Computed values

rhombohedral Pt<sub>3</sub>Ir<sub>2</sub> [R-3m] by DFT-r2SCAN → G-modulus 104 GPa, Young modulus 279 GPa, Poisson's ratio (μ) 0.35, theoretical density 21.7 g/cm3, bulk modulus of elasticity 306 GPa, Ranganathan–Ostoja-Starzewski anisotropy index 0.53
monoclinic Au<sub>4</sub>Ba<sub>3</sub>P<sub>2</sub> [C2/m] by r2SCAN+rVV10 → G-modulus 31.5 GPa, Young modulus 81.3 GPa, Poisson's ratio (μ) 0.29, theoretical density 8.90 g/cm3, bulk modulus of elasticity 62.9 GPa, Ranganathan–Ostoja-Starzewski anisotropy index 0.17
Fe5Rh [Cmmm] by DFT-r2SCAN → G-modulus 77.8 GPa, Young modulus 206 GPa, Poisson's ratio (μ) 0.32, theoretical density 8.59 g/cm3, bulk modulus of elasticity 191 GPa, Ranganathan–Ostoja-Starzewski anisotropy index 0.62
trigonal BaMg<sub>2</sub>P<sub>2</sub>O<sub>8</sub> [P-3] by DFT-r2SCAN → G-modulus 25 GPa, Young modulus 68 GPa